compound & space group & method & result \\
\hline
double perovskite Sr2CuTeO6 & - & r2SCAN+rVV10 & conventional cell volume 248.0 Å³; number of atoms in the cell 20 \\
Y4Ir7Sn6 & Im-3m, #229 & DFT (r2SCAN) & cell volume V (Z = 2) 665.4 Å³ \\
Ag2In4BiSbSe4 & C222 & DFT (r2SCAN) & volume of the conventional unit cell 742.4 Å³; number of formula units Z 2 \\
WSiO4 & I-4m2 & SOGGA11 & volume of the unit cell (Z = 2) 130.3 Å³; volume per atom 10.85 Å³ \\
Y2CdS4 thiospinel & - & DFT (LDA) & cell volume (Z = 8) 1346 Å³ \\
NiAs-type VS & - & DFT (r2SCAN) & unit cell volume 53.01 Å³; number of formula units Z 2 \\
Zn2ZrTiN4 & Pc, #7 & hybrid DFT (HSE06) & conventional cell volume 183.2 Å³; number of formula units Z 2 \\
YLaCu & Cmcm & DFT (r2SCAN) & unit cell volume 333.8 Å³; number of formula units Z 4 \\
Au5SbS4 & P-1, #2 & r2SCAN+rVV10 & volume of the conventional unit cell (Z = 2) 514.6 Å³ \\
Li2MoO4 & R-3, #148 & HSE06+D3 & unit-cell volume (hexagonal axes, 126 atoms) 1635 Å³ \\
TiTa2NbC4 & R3m, #160 & DFT-PBEsol & cell volume V (hexagonal axes, Z = 3) 257.5 Å³; volume per atom 10.73 Å³ \\
Li2Be2S3 & C2/c, #15 & DFT (r2SCAN) & unit cell volume (Z = 8) 827.7 Å³ \\